Simulation summary

Sc4Ta2Ge3C3 (space group C2/c) was studied in r²SCAN, where its states at Fermi level with spin-orbit coupling equals 0.32 per eV per atom.
La2Pt3 (space group Immm) was studied in r²SCAN, where its states at Fermi level with spin-orbit coupling equals 0.55 per eV per atom and its cohesive energy with spin-orbit coupling equals 5.75 eV/atom.
Within r²SCAN, Ag7Zn5Sn (space group Imm2) is found to have a states at Fermi level with spin-orbit coupling of 0.27 per eV per atom.
Au4In3Sn (space group I4/mmm) was studied in r²SCAN, where its states at Fermi level with spin-orbit coupling equals 0.37 per eV per atom.